Computed values

At the rigid-ion Morse (force field) level, ZrTi<sub>2</sub>O<sub>6</sub> (No. 8) (at a pressure of 7.5 GPa) (remark: doubtful) shows a mean atomic volume of 11.3 Å^3/atom.
According to rVV10, C<sub>12</sub>H<sub>12</sub>N<sub>2</sub>Te<sub>2</sub> (No. 2) (+3% [001] uniaxial strain, lateral dimensions fixed) has a direction-averaged hole mass m<sub>h</sub> (harmonic mean) of 1.182 m_0, a strain energy per atom of 0.582 meV per atom and a uniaxial tensile stress (negative in compression) of 0.503 GPa.